Calculated properties

| compound | space group | theory | result |
|---|---|---|---|
| AmSeS | P2_1/c | DFT (r2SCAN) | DOS(EF) (with SOC) 1.11 per eV per atom |
| Sc5Re24 intermetallic | I-43m | DFT (r2SCAN) | DOS(EF) (with SOC) 0.49 per eV per atom |
| Sc2PdAu intermetallic | Fm-3m | DFT (r2SCAN) | DOS(EF) (with SOC) 0.60 per eV per atom |
| GeSb | R-3m | r2SCAN+rVV10 | DOS(EF) (with SOC) 0.09 per eV per atom |
| CaIr2Sb2 | P4/nmm | DFT (r2SCAN) | DOS(EF) (with SOC) 0.42 per eV per atom |
| YbNiGa4 intermetallic | Cmcm | DFT (r2SCAN) | DOS(EF) (with SOC) 0.50 per eV per atom |
| CuAu2Sn4 intermetallic | C2/m | DFT (r2SCAN) | DOS(EF) (with SOC) 0.37 per eV per atom |
| Mg4Pd5Au4 intermetallic | I4/m | DFT (r2SCAN) | DOS(EF) (with SOC) 0.34 per eV per atom |
| PdPtAg4 | Pmmm | DFT (r2SCAN) | DOS(EF) (with SOC) 0.29 per eV per atom |
| Hf2ZrRh3 intermetallic | P4/mmm | DFT (r2SCAN) | DOS(EF) (with SOC) 0.81 per eV per atom; cohesive energy including spin-orbit coupling 6.43 eV atom⁻¹ |
| Ni4Pt3 intermetallic | R3 | DFT (r2SCAN) | DOS(EF) (with SOC) 1.16 per eV per atom; cohesive energy including spin-orbit coupling 4.88 eV atom⁻¹ |
| ordered CuTe0.5S0.5 | P-4m2 | DFT (r2SCAN) | DOS(EF) (with SOC) 0.57 per eV per atom |
| Ca3Au2Ga4 intermetallic | C2/m | DFT (r2SCAN) | DOS(EF) (with SOC) 0.41 per eV per atom |
| rhodium zinc antimonide Rh3Zn3Sb | R-3m | DFT (r2SCAN) | DOS(EF) (with SOC) 0.47 per eV per atom |
| barium gold antimonide BaAu6Sb2 | P4/mmm | DFT (r2SCAN) | DOS(EF) (with SOC) 0.26 per eV per atom |
| MgHf2Nb3N6 | C2/m | DFT (r2SCAN) | DOS(EF) (with SOC) 0.33 per eV per atom; cohesive energy including spin-orbit coupling 6.60 eV atom⁻¹ |
| WCo7 intermetallic | P-6m2 | DFT (r2SCAN) | DOS(EF) (with SOC) 0.96 per eV per atom; cohesive energy including spin-orbit coupling 4.84 eV atom⁻¹ |
| lanthanum iridium boride La2Ir5B4 | Fmmm | DFT (r2SCAN) | DOS(EF) (with SOC) 0.28 per eV per atom; cohesive energy including spin-orbit coupling 6.64 eV atom⁻¹ |
| USiSe | I4/mmm | DFT (r2SCAN) | DOS(EF) (with SOC) 0.67 per eV per atom |
| AgPuTiS4 | Imma | DFT (r2SCAN) | DOS(EF) (with SOC) 0.56 per eV per atom |
| platinum rhodium telluride Pt2RhTe6 | P-31m | r2SCAN+rVV10 | DOS(EF) (with SOC) 0.19 per eV per atom |
| calcium yttrium tantalum nitride Ca3Y2TaN6 | C2/m | DFT (r2SCAN) | DOS(EF) (with SOC) 0.57 per eV per atom; cohesive energy including spin-orbit coupling 5.69 eV atom⁻¹ |
| Ca2PtAu3Sn4 | P-4m2 | DFT (r2SCAN) | DOS(EF) (with SOC) 0.42 per eV per atom |
| palladium platinum phosphide PdPtP | Pnma | DFT (r2SCAN) | DOS(EF) (with SOC) 0.33 per eV per atom |
| Ca3Ag4Sn7 intermetallic | C2/m | DFT (r2SCAN) | DOS(EF) (with SOC) 0.32 per eV per atom |
| Pd4TiZrHfAs4 | Pm | DFT (r2SCAN) | DOS(EF) (with SOC) 0.10 per eV per atom |
| strontium zirconium rhodium antimonide Sr2ZrRh4Sb3 | P-4m2 | DFT (r2SCAN) | DOS(EF) (with SOC) 0.52 per eV per atom |
| LaCuSb | P63/mmc | DFT (r2SCAN) | DOS(EF) (with SOC) 0.10 per eV per atom |
| MnLi3Sb4O12 | P1 | r2SCAN+U | DOS(EF) (with SOC) 0.07 per eV per atom |
| tantalum selenide TaSe2 | C2/m | r2SCAN+rVV10 | DOS(EF) (with SOC) 0.42 per eV per atom |
| SrLa2Sb2 | P4/mbm | r2SCAN+rVV10 | DOS(EF) (with SOC) 0.31 per eV per atom |
| lanthanum bismuth antimonide LaBi2Sb2 | Cmcm | r2SCAN+rVV10 | DOS(EF) (with SOC) 0.42 per eV per atom |